Computed values

r2SCANh gives Hf2MgLuO5N [#4] a magnetic moment of 0.0 μB/atom.
r2SCAN shifted to the HSE06 gap predicts that ZrCeGe2O8 [#119] has a refractive index at 589 nm (across c) of 2.06 and a refractive index at 589 nm (along c) of 2.09.
r2SCAN+rVV10 gives melt-quenched amorphous ZnSiInOx (Zn:Si:In = 74:14:12) (remark: a learned potential made the glass) a harmonic heat capacity (100 K) of 0.231 J/(g K), a harmonic heat capacity (150 K) of 0.326 J/(g K), a harmonic heat capacity (200 K) of 0.399 J/(g K), a harmonic heat capacity (250 K) of 0.453 J/(g K), a harmonic heat capacity (300 K) of 0.493 J/(g K) and a harmonic heat capacity (400 K) of 0.545 J/(g K).
LDA predicts that Ga2Mn [#123] has a formation energy of -0.2 eV/atom.
r²SCAN predicts that Tb4PmN5 [#87] has an electron density of states mass of 0.49 m_e, an effective density of conduction states at 300 K of 8.7e+18 per cm³, a distance to the next conduction band of 1.33 eV, a hole mass of 0.47 m_e, a hole density of states mass of 1.2 m_e and an effective density of valence states at 300 K of 3.2e+19 per cm³.
r²SCAN gives Ba2TiVS6 [P-3m1] a volume of 23 Å³/atom.
r²SCAN predicts that ZnPdTi6 [#200] has a mean Bader basin volume (Ti) of 13.6 Å³, a mean Bader basin volume (Pd) of 25.6 Å³ and a mean Bader basin volume (Zn) of 21.7 Å³.
r2SCAN with spin–orbit coupling gives holes in Ba2TiSnO6 [Fm-3m] a Seebeck coefficient at 300 K (doping 1e+18 per cm³) of 739 μV/K, a Seebeck coefficient at 300 K (doping 1e+19 per cm³) of 541 μV/K, a Seebeck coefficient at 300 K (doping 1e+20 per cm³) of 345 μV/K and a Seebeck coefficient at 300 K (doping 1e+21 per cm³) of 158 μV/K.